Computed values

LDA+U run on monoclinic CuAg2N (C2/m) finished: volume of the conventional unit cell = 203.2 Å³, number of atoms in the cell = 16, volume per atom = 12.70 Å³
OFR2 run on Fe3Ir (P4/mmm) finished: volume of the conventional unit cell = 49.64 Å³, number of formula units Z = 1, volume per atom = 12.41 Å³
SevenNet-0 (machine-learned potential) run on monoclinic Li2BiSbSe4 (P2/m) finished: volume of the conventional unit cell (8 atoms) = 192.8 Å³
r2SCAN run on hexagonal Hf6NiBi2 (P-62m) finished: volume of the conventional unit cell (9 atoms) = 191.9 Å³
rev-vdW-DF2 run on monoclinic C2HgN2Te2 (C2/m) finished: volume of the conventional unit cell (Z = 2) = 355.2 Å³
r2SCAN+rVV10 run on monoclinic YAg5Te4 (C2/c) finished: volume of the conventional unit cell = 1028 Å³, number of formula units Z = 4
PBE run on orthorhombic Ga5AsSb4 (Imm2) finished: volume of the conventional unit cell = 573.7 Å³, number of formula units Z = 2, volume per atom = 28.69 Å³
HSE06 run on monoclinic Cu2C2N2SeS (Pm) finished: volume of the conventional unit cell (8 atoms) = 153.5 Å³
HSE06 run on LaZn2SbAs (P4/nmm) finished: volume of the conventional unit cell (10 atoms) = 230.0 Å³, volume per atom = 23.00 Å³
r2SCAN run on monoclinic Ba4P2ClBr (P2/m) finished: volume of the conventional unit cell = 293.4 Å³, number of formula units Z = 1, volume per atom = 36.67 Å³
r2SCAN run on orthorhombic ZnPd2SiO5 (P222_1) finished: volume of the conventional unit cell (72 atoms) = 893.5 Å³
LAK run on CsCl-type LiAg (Pm-3m) finished: volume of the conventional unit cell (Z = 1) = 35.42 Å³, volume per atom = 17.71 Å³
r2SCAN+U run on monoclinic Ag5NiCo3MnO10 (C2) finished: volume of the conventional unit cell = 449.6 Å³, number of atoms in the cell = 40
r2SCAN+U run on K2CoPdF6 (R32) finished: volume of the conventional unit cell (hexagonal axes, 120 atoms) = 1727 Å³
r2SCAN run on orthorhombic Be4AlO4N (Imm2) finished: volume of the conventional unit cell = 152.2 Å³, number of atoms in the cell = 20, volume per atom = 7.610 Å³
LDA run on tetragonal Cu4As (I4/m) finished: volume of the conventional unit cell = 119.6 Å³, number of atoms in the cell = 10
r2SCAN+U run on SrCoAsO6 (P312) finished: volume of the conventional unit cell (Z = 1) = 111.4 Å³
PBEsol run on orthorhombic Ge3Sn5 (Fmm2) finished: volume of the conventional unit cell = 965.7 Å³, number of formula units Z = 4, volume per atom = 30.18 Å³
LDA run on Sc4TiO8 (Amm2) finished: volume of the conventional unit cell = 638.0 Å³, number of atoms in the cell = 52
PET-OMat-S (machine-learned potential) run on pyrite-type GeN2 (Pa-3) finished: volume of the conventional unit cell = 106.6 Å³, number of atoms in the cell = 12, volume per atom = 8.883 Å³
PBE0 run on Mg2Si (Fm-3m) finished: volume of the conventional unit cell = 253.8 Å³, number of formula units Z = 4
r2SCAN+rVV10 run on hexagonal KTi12Sn2Bi4Sb8 (P6/mmm) finished: volume of the conventional unit cell = 650.7 Å³, number of formula units Z = 1
HSE06 run on monoclinic Pb3Sn2HgS6 (C2/m) finished: volume of the conventional unit cell = 612.5 Å³, number of atoms in the cell = 24
PET-OMAD-S (machine-learned potential) run on RbLiZnF6 (P312) finished: volume of the conventional unit cell = 140.4 Å³, number of formula units Z = 1, volume per atom = 15.60 Å³
MACE-MPA-0 (machine-learned potential) run on tetragonal Pt5Pd2Zn (I4/mmm) finished: volume of the conventional unit cell (Z = 2) = 244.3 Å³, volume per atom = 15.27 Å³
r2SCAN run on monoclinic GaBN2 (P2_1) finished: volume of the conventional unit cell = 74.72 Å³, number of atoms in the cell = 8, volume per atom = 9.340 Å³
r2SCAN run on cubic KBr2Cl (P2_13) finished: volume of the conventional unit cell = 526.2 Å³, number of formula units Z = 4
MACE-MPA-0 (machine-learned potential) run on hexagonal Sr2NiAg (P6_3/mmc) finished: volume of the conventional unit cell = 269.7 Å³, number of formula units Z = 2
PBE run on Sr2YO2(AsO4) (Cmc21) finished: volume of the conventional unit cell (40 atoms) = 649.6 Å³, volume per atom = 16.24 Å³
r2SCAN+rVV10 run on hexagonal ZrTe (P-6m2) finished: volume of the conventional unit cell = 48.12 Å³, number of formula units Z = 1, volume per atom = 24.06 Å³
r2SCAN run on L12 FePt3 (Pm-3m) (remark: not the ground state) finished: volume of the conventional unit cell = 58.88 Å³, number of formula units Z = 1
r2SCAN run on monoclinic VZr5C6 (C2/m) finished: volume of the conventional unit cell = 297.4 Å³, number of atoms in the cell = 24